Within DFT-PBE, the Y-Au-Sn compound YAuSn (P6₃mc, no. 186) is found to have a formation energy from the elements of -0.8 eV per atom.

the sodium silver aluminum sulfide NaAgAl₂S₄ (Pc, no. 7) was studied in DFT (r2SCAN), where its formation energy from the elements equals -1.2 eV per atom.

the iron fluoride FeF₄ (Fdd2, no. 43) was studied in r²SCAN+U, where its formation energy from the elements equals -2.1 eV per atom.

Within r²SCAN+rVV10, Ag2MnTe2 (Ibam) is found to have a formation energy from the elements of -0.2 eV per atom.

the scandium molybdenum oxide ScMoO₄ (I4₁/a, no. 88) was studied in DFT (r2SCAN), where its formation energy from the elements equals -2.8 eV per atom.

Ti3Ge2N4 (P63/mmc) was studied in DFT (r2SCAN), where its formation energy from the elements equals -1.0 eV per atom.

C40 WSi₂ was studied in DFT-PBE, where its formation energy from the elements equals -0.3 eV per atom. When WSi2 (I4/mmm) is measured, the formation enthalpy is -22.2 kcal/mol (298 K, listed as formation energy).

the Y-Sn compound YSn (Cmcm, no. 63) was studied in DFT (r2SCAN), where its formation energy from the elements equals -0.9 eV per atom.